First-principles data

Q: What does HSE06 + spin-orbit coupling give for negative charge carriers (e⁻) in R-niobium pentoxide?
A: The S at carrier concentration 1e+18 cm⁻³ and T = 900 K is -628 μV K⁻¹, the S at carrier concentration 1e+19 cm⁻³ and T = 900 K is -431 μV K⁻¹, the S at carrier concentration 1e+20 cm⁻³ and T = 900 K is -243 μV K⁻¹ and the S at carrier concentration 1e+21 cm⁻³ and T = 900 K is -112 μV K⁻¹.

Task: estimate the DFT-r2SCAN result for Mg2Pd3In3 (space group No. 193).
Answer: Pd 4d PDOS per atom integrated over occupied states 9.5, Pd 4d-band center vs. EF (occupied states) -3.40 eV, In 5s PDOS per atom integrated over occupied states 1.2, In 5s-band center vs. EF (occupied states) -5.73 eV, In 5p PDOS per atom integrated over occupied states 2.3 and In 5p-band center vs. EF (occupied states) -3.18 eV

Q: What does PBE0 give for N-site C in AlN (aluminum nitride) (remark: C_N(+4) may not be converged)?
A: The metastable (4+/3+) transition level above the valence band is 0.81 eV.

Q: What does DFT-r2SCAN give for LiCaAs (space group No. 187)?
A: The electron effective mass m* is 0.61 m_0.

Task: estimate the HSE06 + spin-orbit coupling result for holes in TeO3 (space group R-3c).
Answer: S at carrier concentration 1e+18 cm⁻³ and T = 300 K 754 μV K⁻¹, S at carrier concentration 1e+19 cm⁻³ and T = 300 K 555 μV K⁻¹, S at carrier concentration 1e+20 cm⁻³ and T = 300 K 357 μV K⁻¹ and S at carrier concentration 1e+21 cm⁻³ and T = 300 K 162 μV K⁻¹

Q: What does rVV10 give for ordered Hf0.5Ti0.5Se2 (space group No. 10) (at 1 GPa)?
A: The N(E) within ~0.2 eV of EF is 0.232 states/eV per atom.

Q: What does r2SCAN + spin-orbit coupling give for p-type carriers in CaZnAs (space group No. 12) (remark: The undoped crystal's own electrons and holes change the coefficient by 10 μV/K or more up to 10¹⁸ per cm³ at 600 K and up to 10¹⁹ at 900 K, and the second set's often at heavier doping and lower temperature too. Those values hang on the gap, and on giving electrons and holes the same relaxation time. r2SCAN usually makes a gap too narrow. HSE06 gives these bands a gap of 0.77 eV)?
A: The S at carrier concentration 1e+18 cm⁻³ and T = 600 K is 539 μV K⁻¹, the S at carrier concentration 1e+19 cm⁻³ and T = 600 K is 374 μV K⁻¹, the S at carrier concentration 1e+20 cm⁻³ and T = 600 K is 189 μV K⁻¹ and the S at carrier concentration 1e+21 cm⁻³ and T = 600 K is 62 μV K⁻¹.

Task: estimate the DFT-r2SCAN result for NiTaN2 (space group No. 12) (remark: the magnetic order is undecided).
Answer: maximum local magnetic moment 0.89 μ_B, Js 0.00 T, modulus of the electron spin polarization P(EF) 0.00 % and energy advantage of parallel spin alignment over the best alternative arrangement -1 meV per magnetic atom

Task: estimate the DFT-r2SCAN result for Mg3Zr2Ti2 (space group No. 65).
Answer: cell volume per atom 21 A^3/atom

Q: What does DFT-r2SCAN give for Pd4Cu3Al (space group No. 139)?
A: The density of states at the Fermi energy is 0.24 per eV per atom.

Task: estimate the DFT-r2SCAN result for a (20-1)-oriented surface of Zr2Cr3Mn (space group No. 12) (Cr2Mn termination above Zr).
Answer: electron work function 4.4 eV

Task: estimate the PBEsol+D3(BJ) result for K2HgSiTe4 (space group P42/mcm) (P-42m order with 0% unlike pairs) (remark: doubtful: it includes the strain energy of another functional's geometry).
Answer: relative energy E_rel (reference: I-42m ordering) 29.46 meV atom⁻¹

Q: What does r2SCAN+DMFT at 600 K with a fixed double counting, paramagnetic give for NdFe2Ge2 (space group No. 139) (remark: 4f levels left out; 4f moments left out)?
A: The PM-state E_gap (DMFT) is 0.0 eV, the largest DMFT instantaneous local moment m_inst along the spin quantisation axis is 2.21 μ_B and the DMFT long-time local moment along one axis in the paramagnetic state, maximum over sites is 1.46 μ_B.

Q: What does DFT-r2SCAN give for MgPdGa5 (space group No. 123)?
A: The ρλ along the worst axis is 11.3 ×10⁻¹⁶ Ω m².

Q: What does r2SCAN+U give for GdNiO2 (space group No. 12)?
A: The bulk modulus K is 119 GPa.

Q: What does DFT-r2SCAN give for HfRuZn4 (space group F-43m)?
A: The ⟨q_Bader⟩(Hf) is 1.61 e, the ⟨q_Bader⟩(Ru) is -0.86 e and the ⟨q_Bader⟩(Zn) is -0.19 e.

Q: What does HSE06 + spin-orbit coupling give for beta-KBiSe2?
A: The thermopower S (undoped, a direction, 900 K) is -409 μV K⁻¹ and the intrinsic Seebeck coefficient along the c axis at 900 K is -376 μV K⁻¹.

Q: What does r2SCAN+rVV10 give for Cs2Te5 (space group No. 63)?
A: The isochoric specific heat capacity (298 K) is 0.191 J g⁻¹ K⁻¹.

Task: estimate the RPA+ on HSE06's orbitals result for Cl migration by the interstitial mechanism in SnO2 (rutile, charge -1) (remark: this method missed its lab check).
Answer: migration energy Em parallel to [0 0 1] 0.17 eV

Q: What does DFT-r2SCAN give for YScCuAg (space group No. 99) (on the lattice of YScAuAg)?
A: The ρλ perpendicular to the c-axis is 12.02 10⁻¹⁶ Ω m² and the ρ × λ parallel to the c axis is 17.70 10⁻¹⁶ Ω m².

Q: What does HISS+SOC give for Ta2GaB (space group No. 194)?
A: The cell volume per atom is 15 A^3/atom.

Task: estimate the DFT-r2SCAN result for SrCa2Ga2Al2 (space group No. 166).
Answer: Vzz at the Sr nucleus -0.89 ×10²¹ V/m², asymmetry parameter η of the Sr EFG tensor 0.00, Sr quadrupolar coupling constant CQ (absolute value) 6.55 MHz, max. NQR freq. (Sr) 1.09 MHz, Vzz at the Ca nucleus 2.31 ×10²¹ V/m² and asymmetry parameter η of the Ca EFG tensor 0.00

Q: What does GW (G₀W₀@r2SCAN) give for Sr2ZnN2 (space group No. 139)?
A: The calculated bandgap is 2.0 eV.

Q: What does DFT (LDA) give for NbMnTe4 (space group P2/m)?
A: The magnetization M is 0.6 μ_B/atom.